Calculated properties

Q: What does HSEsol give for Y2SH4 (space group No. 166)?
A: The lowest optical-branch frequency at the BZ center (negative for an imaginary mode) is 118.8 cm-1.

Q: What does hybrid DFT (HSE06) give for Si on B's site next to interstitial H in cubic BAs (space group F-43m)?
A: The pair binding energy ((Si_B-H_i)[0] from Si_B[+] + H_i[-], energy released on pairing) is 1.15 eV.

Q: What does DFT (r2SCAN) give for Sc6Ag5Ga (space group No. 65)?
A: The g(E_F) is 0.66 per eV per atom.

Task: estimate the DFT (r2SCAN) result for YHf2Ga4 (space group I4/mmm).
Answer: g(E_F) 0.57 per eV per atom

Task: estimate the DFT (r2SCAN) result for the (010) surface of NiAuSn2 (space group Pmmn) (9.0 Å film).
Answer: work function φ 4.56 eV

Task: estimate the r²SCAN's bands fitted to HSE06's (with spin-orbit coupling) result for BaZrN2 (space group No. 129).
Answer: input bandgap (HSE06+SOC) 2.04 eV

Task: estimate the r²SCAN+rVV10 result for CeBr3Cl (space group No. 74).
Answer: mean atomic volume 33.5 A^3/atom

Task: estimate the hybrid DFT (HSE06) result for Ca3OsN3 (space group No. 176).
Answer: calculated E_g 0.00 eV

Q: What does DFT (r2SCAN) give for Al2SiSe (space group No. 122)?
A: The elastic stiffness constant C11 is 96.5 GPa, the elastic stiffness constant C12 is 51.8 GPa, the elastic stiffness constant C13 is 48.0 GPa, the elastic stiffness constant C33 is 103 GPa, the elastic stiffness constant C44 is 45.3 GPa and the elastic stiffness constant C66 is 48.5 GPa.

Q: What does hybrid DFT (HSE06) give for a nitrogen vacancy (V_N) in SrMgP3O2N5 (space group No. 14) (Wyckoff 4e, x = 0.32, y = 0.02, z = 0.7) (remark: further charges may be stable)?
A: The ε(-/+) − E_v is 3.01 eV and the E_c − ε(-/+) is 2.60 eV.

Q: What does r²SCAN+U+rVV10 give for K2NaVBr6 (space group No. 225)?
A: The electron DOS effective mass is 5.9 m_e, the N_c at room temperature is 3.6e+20 per cm³, the ΔE to next CB (same spin) is 1.15 eV, the hole effective mass is 7.5 m_e, the hole DOS mass m_dh is 8.4 m_e and the effective DOS N_v (T = 300 K) is 6.1e+20 per cm³.

Q: What does DFT (r2SCAN) give for BaPd2GeSb (space group No. 129)?
A: The average Ba Bader charge is 1.28 e, the average Pd Bader charge is -0.59 e, the average Ge Bader charge is -0.01 e and the average Sb Bader charge is -0.08 e.

Task: estimate the DFT (r2SCAN) result for Rb3Nd2YO6 (space group No. 12).
Answer: m_e* 0.63 m_e

Q: What does DFT (r2SCAN) give for YSc2P3 (space group P-3m1)?
A: The shear modulus is 66.6 GPa, the Young's modulus is 163 GPa, the Poisson coefficient is 0.22, the ρ_calc is 3.73 g/cc, the K is 97.3 GPa and the universal elastic anisotropy index is 0.31.

Task: estimate the r²SCAN+rVV10 result for La6Sb3As2P (space group No. 12).
Answer: shear modulus 38.5 GPa, Young's modulus 96.3 GPa, Poisson coefficient 0.25, ρ_calc 6.02 g/cc, K 64.6 GPa and universal elastic anisotropy index 1.1

Task: estimate the MEAM (force field) result for Co4Ni (space group Immm).
Answer: polycrystalline shear modulus in the Voigt-Reuss-Hill approximation 88.57 GPa, VRH-averaged elastic modulus E 231.6 GPa, Voigt-Reuss-Hill Poisson ratio ν_VRH 0.307, longitudinal wave velocity of the polycrystalline aggregate 5.993 km/s, transverse elastic wave velocity in the polycrystal 3.160 km/s and Debye temperature from elastic constants 472.6 K

Q: What does DFT (r2SCAN) give for CaLaAg4Si4 (space group No. 123)?
A: The mean atomic volume is 19.4 A^3/atom.

Task: estimate the DFT (r2SCAN) result for Sn7C (space group No. 25) (uniaxial strain ∥ [001]: -0.75%) (remark: without LO-TO splitting).
Answer: highest Γ-point phonon frequency 501 cm-1

Task: estimate the optB86b-vdW result for MgCd4S5 (space group No. 119).
Answer: m_e* 0.15 m_e

Q: What does r²SCAN+U give for CaAgCrCl6 (space group No. 163)?
A: The effective DOS N_v (T = 300 K) is 4.7e+20 per cm³, the energy separation to the next valence band of the same spin is 0.00 eV and the depth of the opposite-spin valence-band top below the VBM is 0.01 eV.

Q: What does DFT (r2SCAN) give for RbHgScF6 (space group No. 149)?
A: The m_n* parallel to the (001) plane is 0.86 m_e and the c-axis electron effective mass is 1.4 m_e.

Task: estimate the r²SCAN+rVV10 result for rubidium germanium chloride (RbGeCl3) (space group No. 11).
Answer: electron DOS effective mass 2.6 m_e, N_c at room temperature 1.1e+20 per cm³, spacing of the two lowest CBs 0.03 eV, hole effective mass 2.7 m_e, hole DOS mass m_dh 5.3 m_e and effective DOS N_v (T = 300 K) 3.1e+20 per cm³

Q: What does DFT (r2SCAN) give for potassium hexafluoroplumbate (K2PbF6) (space group No. 164)?
A: The average K Bader charge is 0.91 e, the average Pb Bader charge is 2.47 e and the average F Bader charge is -0.72 e.

Q: What does r²SCAN with HSE06 band edges give for magnesium incorporated on the terbium sublattice (Mg_Tb) in terbium phosphate (TbPO4) (space group No. 141) (at the chemical potential limit most favorable to the defect) (remark: further charges may be stable)?
A: The defect formation energy ΔH_D,q (q = 0, E_F = E_V) is 2.24 eV and the defect formation energy ΔH_D,q (q = -1, E_F = E_V) is 3.60 eV.

Q: What does DFT (r2SCAN) give for NiHf4S8 (space group C2/m)?
A: The nickel 3d occupation number per atom is 8.8, the centroid of the occupied Ni 3d PDOS (E_F = 0) is -1.87 eV, the hafnium 5d occupation number per atom is 2.7, the sulfur 3p occupation number per atom is 4.6 and the centroid of the occupied S 3p PDOS (E_F = 0) is -4.27 eV.

Q: What does r²SCAN+rVV10 give for the Ni (001)–Nb2O5 (111) interface?
A: The film–substrate separation is 1.45 Å.

Task: estimate the DFT (r2SCAN) result for Ti3BBi (space group No. 63).
Answer: ρλ figure of merit along the worst transport axis 21.1 ×10⁻¹⁶ Ω m²

Q: What does DFT (r2SCAN) give for Ag4Au5Sn (space group No. 123)?
A: The imaginary dielectric function ε_2 (interband only) at 3 eV is 6.7 and the imaginary dielectric function ε_2 (interband only) at 5 eV is 4.2.

Q: What does PET-MAD-S 1.6 (machine-learned potential) give for HfMo2VC4 (space group P4/mmm)?
A: The single-crystal elastic constant C44 is 89.30 GPa, the Voigt-Reuss-Hill Poisson ratio ν_VRH is 0.313, the longitudinal wave velocity of the polycrystalline aggregate is 6.922 km/s, the transverse elastic wave velocity in the polycrystal is 3.613 km/s and the Debye temperature from elastic constants is 550.1 K.

Task: estimate the DFT (r2SCAN) result for LiLaMg11 (space group No. 12).
Answer: Li–Mg nearest-neighbor distance 2.89 Å, first-neighbor distance r(Mg–Mg) 2.89 Å and La–Mg nearest-neighbor distance 3.64 Å

Q: What does r²SCAN+U+rVV10 give for C2H6CoO6 (space group No. 14)?
A: The largest magnetic moment from the spin density integrated over an atomic sphere is 2.63 Bohr magnetons, the mean spin splitting ⟨ΔE_s⟩ of the filled bands (topmost 1 eV) is 0.009 eV, the average spin splitting in the lowest 1 eV of unoccupied states is 0.005 eV and the energy change from the most favourable altermagnetic order to the most favourable competing order is 0.1 meV per magnetic atom.

Q: What does r²SCAN shifted to the HSE06 gap give for ZnGa2TeO6 (space group No. 15)?
A: The refractive index n_b at 589 nm is 2.02, the refractive index along a* (λ = 589 nm) is 2.10 and the refractive index along the c axis at 589 nm is 2.14.